Simulation summary

r²SCAN run on Ag4Cu in Cmcm, (001) face, 6.0 Å slab finished: surface formation energy = 1.08 J m⁻²
r²SCAN run on AgGaS2 in Pna21, (110) surface, ending in AgS over Ag finished: surface formation energy = 0.55 J m⁻²